First-principles data

compound & symmetry & method & result \\
\hline
Mn3Fe5 & Cmm2 & MACE-MPA-0 (machine-learned potential) & unit-cell volume (Z = 2) 179.1 Å³ \\
Nb2Sn3S7Se3 & Cm & r2SCAN+D3(BJ) & unit-cell volume (30 atoms) 709.3 Å³ \\
BaSn & P63/mmc & MACE-MPA-0 (machine-learned potential) & unit-cell volume 173.9 Å³; number of formula units Z 2 \\
GeSi2 & P-3m1 & HSE & unit-cell volume (12 atoms) 250.8 Å³; volume per atom 20.90 Å³ \\
RbLiTaNbO6 & R3m & GGA-PBEsol & unit-cell volume (hexagonal axes) 383.3 Å³; number of formula units Z 3; volume per atom 12.78 Å³ \\
Cu2CdSiS2Se2 & C2 & HSE & unit-cell volume 336.1 Å³; number of atoms in the cell 16 \\
WAl5 & R-3c & r²SCAN & unit-cell volume (hexagonal axes, Z = 6) 544.7 Å³ \\
V6CuAl5 intermetallic & Immm & r²SCAN & unit-cell volume 343.0 Å³; number of atoms in the cell 24; volume per atom 14.29 Å³ \\